Calculated properties

r2SCAN gives a (041) slab of orthorhombic SmMnSi2 in Cmcm a specific surface energy of 1.29 J m⁻².